DFT results

CaMg2In9 in P4/mmm was studied in r2SCAN, where its absorption of a small sphere in water (400 to 700 nm) equals 6.3 μm²/μm³ and its absorption of a small sphere in water (700 to 1350 nm) equals 1.2 μm²/μm³. Within DD-r²SCANH, wollastonite-1A (monocalcium silicate) is found to have an excess of the least direct gap over the band gap by DD-r2SCANH of 0.17 eV. rhombohedral Al3ZnZr2 in R-3m was studied in r2SCAN, where its volume equals 17.3 Å³/atom. Within r²SCAN+rVV10, PuHICl in R3m is found to have a theoretical layer band gap of 0.61 eV and a theoretical layer band gap with spin-orbit coupling of 0.47 eV. Within HSE06, the neutral Zn_{i} defect in tetragonal Ag3Ba2MgZn4 in P-4m2 (30-atom supercell, elemental reference states) (remark: doubtful: it includes the strain energy of another functional's geometry) is found to have a formation energy of 0.56 eV. Within r²SCAN+rVV10 shifted to the HSE06 gap, monoclinic CaCl4Ra in P2/c is found to have an onset of direct absorption at 1 per μm of 6.66 eV, a theoretical onset above band gap of 0.10 eV, an onset of direct absorption at 10 per μm of 7.35 eV, a direct absorption at 589 nm of 0.00 per μm and an efficiency of an ideal solar cell 0.5 μm thick by direct absorption of 0.0 %. MgRu2RhIr2 in P4mm was studied in r2SCAN, where its shear modulus equals 143 GPa and its Young's modulus equals 360 GPa. Within r2SCAN, tetragonal Cu4Pd in P42/m is found to have a density of 9.80 g/cm³, an energy above competing phases of 14 meV/atom, a cohesive energy of 4.00 eV/atom and a states at Fermi level of 0.30 per eV per atom.